First-principles data

| Crystal | Symmetry | Theory | Remark | Formation energy [eV per atom] |
|---|---|---|---|---|
| Au2CdGeSe2Te2 | C2 | optB86b-vdW | doubtful: it includes the strain energy of another functional's geometry | -0.1 |